Computed values

monoclinic VSbO4 [P2_1/m, #11]
functional: r2SCAN+rVV10
crystal density: 4.30 g/cm3
decomposition energy ΔE_d (compound minus competing phases): 48 meV/atom
cohesive energy per atom: 5.28 eV atom⁻¹
observed: VSbO4 (P42/mnm): density 5980 kg/m³